First-principles data

According to r²SCAN, Ag$_2$C$_2$La$_5$ in Pbam, orthorhombic has a ΔE$_{hull}$ of 0.0 meV per atom, a cohesive energy E$_c$ of 4.77 eV/atom, an electronic density of states at the Fermi level N(E$_F$) of 0.77 per eV per atom, a band-structure Sommerfeld coefficient γ$_{band}$ of 16.29 mJ/(mol K²) and a ρ of 6.32 g/cm^3.

At the r2SCAN, harmonic level, CuSb in P6$_3$/mmc, hexagonal shows an upper edge divided by lower edge of the lowest-frequency gap in the r2SCAN phonon spectrum (set to 1 without a gap) of 1, a phonon zero-point energy computed with the r2SCAN functional of 21.3 meV per atom and a harmonic vibrational entropy at 298 K from r2SCAN of 84.2 J/(mol K).

According to GGA-PBEsol, Al$_2$CoFe in Fm$\bar{3}$m, cubic (P = 15 GPa) has a lowest optical-branch frequency at the BZ center (negative for an imaginary mode) of 275.5 1/cm, a mean linear thermal expansivity at 300 K of 6.425 ppm/°C, a Grüneisen coefficient at a temperature of 300 K of 1.497, a C$_P$(T = 300 K) of 85.08 J/(mol K) and a S(298.15 K) of 76.68 J/(mol K).

According to r²SCAN, FeIr$_2$Ru in Pmmm, orthorhombic has a ΔE$_{hull}$ of 59 meV per atom, a cohesive energy E$_c$ of 6.37 eV/atom, an electronic density of states at the Fermi level N(E$_F$) of 0.78 per eV per atom, a band-structure Sommerfeld coefficient γ$_{band}$ of 7.32 mJ/(mol K²), a ρ of 16.56 g/cm^3 and a formation energy E$_f$ calculated with spin–orbit coupling (SOC) of -0.072 eV/atom.

At the r²SCAN level, In$_2$OSc$_6$ in Fm$\bar{3}$m, cubic shows a ΔE$_{hull}$ of 24 meV per atom, a cohesive energy E$_c$ of 4.58 eV/atom, an electronic density of states at the Fermi level N(E$_F$) of 0.72 per eV per atom, a band-structure Sommerfeld coefficient γ$_{band}$ of 15.30 mJ/(mol K²) and a ρ of 4.73 g/cm^3.

At the r²SCAN level, AuIn$_8$Y$_2$ in P4/mmm, tetragonal shows a ΔE$_{hull}$ of 43 meV per atom, a cohesive energy E$_c$ of 3.23 eV/atom, an electronic density of states at the Fermi level N(E$_F$) of 0.38 per eV per atom, a band-structure Sommerfeld coefficient γ$_{band}$ of 9.8 mJ/(mol K²), a ρ of 7.96 g/cm^3 and a formation energy E$_f$ calculated with spin–orbit coupling (SOC) of -0.433 eV/atom.

At the r²SCAN level, Cu7In3 with Co on 6 of 28 Cu sites (remark: it fails the test of stability) shows a relative formation volume of -8.86 %, an enthalpy of formation of 0.0287 eV/atom and an energy above the convex hull of competing phases of 0.0586 eV/atom.

At the r²SCAN level, Cr$_2$IrRh in Pmm2, orthorhombic shows a ΔE$_{hull}$ of 0.0 meV per atom, a cohesive energy E$_c$ of 5.09 eV/atom, an electronic density of states at the Fermi level N(E$_F$) of 0.70 per eV per atom, a band-structure Sommerfeld coefficient γ$_{band}$ of 6.60 mJ/(mol K²), a ρ of 12.31 g/cm^3 and a formation energy E$_f$ calculated with spin–orbit coupling (SOC) of -0.207 eV/atom.